r²SCAN gives MgPt₅Ge (P4/mmm) a Mg-site Vzz of -0.11 ×10²¹ V/m², an electric field gradient asymmetry η at the magnesium nucleus of 0.00, a Mg NQCC (absolute value) of 0.507 MHz, a maximum magnesium nuclear quadrupole resonance (NQR) frequency of 0.152 MHz, a Ge-site Vzz of 1.29 ×10²¹ V/m² and an electric field gradient asymmetry η at the germanium nucleus of 0.00.